First-principles data

Formula & Space group & Functional & Remark & Result \\
\hline
Li3YAc2Se6 & C2/m & r2SCAN+rVV10 & - & electron effective mass m* 0.56 mₑ \\
AgBr₂ & C2/m & r2SCAN+rVV10 & - & Ag-site V_zz -1.81 ×10²¹ V/m²; silver electric field gradient (EFG) asymmetry parameter 0.31; Br-site V_zz -31.0 ×10²¹ V/m²; bromine electric field gradient (EFG) asymmetry parameter 0.03; magnitude of C_Q(Br) 232 MHz; highest zero-field quadrupole resonance frequency of the Br nuclei 116 MHz \\
RaAgSCl & P4/nmm & PET-MAD-S 1.6 (machine-learned potential) & without LO-TO splitting & top zone-centre optical mode 208 1/cm \\
Sn₂Se₃ & P3̄m1 & PBEsol+SOC & - & temperature coefficient of resistance (TCR) at room temperature 0.34 % per K; electrical resistivity at 77 K 15 μΩ-cm; lowest 8 nm nanowire resistivity among the three axes at room temperature 98 μΩ-cm; current-weighted carrier mean free path ℓ (300 K) 4.0 nm; Drude relaxation time at room temperature 6.0 fs; κ_e (Wiedemann–Franz, 300 K) 10 W/mK \\